Computed values

With PBE0, we obtain for magnetite (iron(II,III) oxide) a unit cell volume of 595.3 Å³ and a number of formula units Z of 8.

Calculations on Ni6Sc2C (space group Fm-3m) with r2SCAN yield a unit cell volume (Z = 4) of 420.5 Å³.